Computed values

| compound | space group | functional | formation energy per atom [eV atom⁻¹] |
|---|---|---|---|
| Ti3VZn4 | Pmmm | DFT-r2SCAN | -0.21 |